Calculated properties

At the HSE level, GeS2 (C2) shows a net magnetic moment of 0.00 μB/formula unit. At the N12 level, Ni7InO12 (Im-3) shows a net magnetic moment of 0.04 μB/formula unit. At the r2SCAN+rVV10 level, AlB2-type VB2 (P6/mmm) shows a net magnetic moment of 0.00 μB/formula unit. At the GGA-PBE level, FeGa2F9 (P-3m1) (remark: other calculations of this phase find no net moment) shows a net magnetic moment of 5.00 μB/formula unit. At the r²SCAN level, AlZr4C2 (Cmcm) shows a net magnetic moment of 0.00 μB/formula unit. At the r²SCAN level, Pr2OSe2 (P21/c) (remark: 4f moments left out) shows a net magnetic moment of 0.00 μB/formula unit. According to HSE, BiCr2IrO8 (Cmmm) (remark: doubtful) has a net magnetic moment of 4.00 μB/formula unit. At the r²SCAN level, MgGeAs2 (I-42d) shows a net magnetic moment of 0.00 μB/formula unit. According to r2SCAN+U, MoVF6 (Fm-3m) has a net magnetic moment of 1.00 μB/formula unit. At the revTPSS level, Ag2SrSiSe4 (I-42m) shows a net magnetic moment of 0.00 μB/formula unit. According to HSE, ZnLiBO3 (Cc) has a net magnetic moment of 0.00 μB/formula unit. According to r2SCAN+rVV10, Ta2SeS3 (P-6m2) has a net magnetic moment of 1.39 μB/formula unit.